Calculated properties

Q: What does HSE06 hybrid DFT give for Fe2Pt3Pd2 [C2/m] (spins up-up-down) (remark: doubtful)?
A: The energy relative to the FM-initialized state is 153.2 meV per Fe atom.